Simulation summary

According to r²SCAN, monoclinic LiCaZnSiC6 (space group Cm) has a volume of the unit cell of 258.2 Å³, a number of formula units Z of 2 and a volume per atom of 12.91 Å³. According to HSE, cubic ZrO2 (space group Fm-3m) has a volume of the unit cell of 130.3 Å³ and a number of atoms in the cell of 12.